crystal, space group, theory, remark, magnetic moment per formula unit [μB]
Tb2CdO2Cl4, P-3m1, r2SCAN+rVV10, 4f moments left out, 0.00
MnP (manganese monophosphide), Fm-3m, DFT (r2SCAN), the magnetic order is undecided, 3.87
ZnFeP2O7, P1, SCAN, another spin order may be lower, 4.00
Bi2CrInO6, R3, r2SCAN+rVV10, another spin order may be lower, 3.0